formula; space group; functional; result
δ-AuSn; -; PET-OMAD-S (machine-learned potential); "unit cell volume 89.96 Å³; number of atoms in the cell 4; volume per atom 22.49 Å³"
ordered MnFeCoSn0.5Si0.5; P-4m2, tetragonal; PBEsol; unit cell volume (8 atoms) 93.72 Å³
YAuO2; P63/mmc, hexagonal; MACE-MPA-0+D3(BJ) (machine-learned potential); "unit cell volume 133.9 Å³; number of atoms in the cell 8"
Zn4SO3; P-43m, cubic; LDA; "unit cell volume 104.4 Å³; number of atoms in the cell 8"
FeTi2S4; C2/m, monoclinic; PBEsol; "unit cell volume (14 atoms) 205.2 Å³; volume per atom 14.66 Å³"
ordered Y2Hf0.5Zr0.5Zn3; C2/m, monoclinic; HSE06; unit cell volume (24 atoms) 510.9 Å³
RuPdAl2; P4/mmm; r2SCAN; "unit cell volume 54.64 Å³; number of atoms in the cell 4"
Lu(OH)F2; Pnma, orthorhombic; r2SCAN; "unit cell volume (Z = 4) 206.2 Å³; volume per atom 10.31 Å³"
Sr2IrAuIn4; Pm, monoclinic; HSE06; "unit cell volume (Z = 1) 200.7 Å³; volume per atom 25.08 Å³"
CdHgBr2I2; P-4m2; PET-OMAD-S+D3(BJ) (machine-learned potential); "unit cell volume 200.8 Å³; number of formula units Z 1"
InS; P63/mmc; LDA; "unit cell volume (8 atoms) 200.4 Å³; volume per atom 25.05 Å³"
MnCo2; P-3m1, trigonal; PBEsol; "unit cell volume 30.27 Å³; number of formula units Z 1; volume per atom 10.09 Å³"